Calculated properties

1. BRh6Sc2 [Fm-3m]: PBEsol+DMFT largest persistent d-electron local moment in the paramagnet 0.076 Bohr magnetons, largest instantaneous d-shell moment m_inst 1.237 Bohr magnetons, ratio of the quasiparticle effective mass to the band mass 1.137